crystal & space group & case & functional & dimensionless electron–phonon coupling λ$_{el}$-ph & conduction-electron mean free path at 300 K [nm] \\
\hline
lutetium aluminum silicide (Lu$_{2}$AlSi$_{2}$) & Immm & keeping the Hf$_{2}$AlSi$_{2}$ lattice & PBEsol & 0.280 & 9.955 \\
PtAl & C2/m & - & PBEsol & 0.242 & 20.52 \\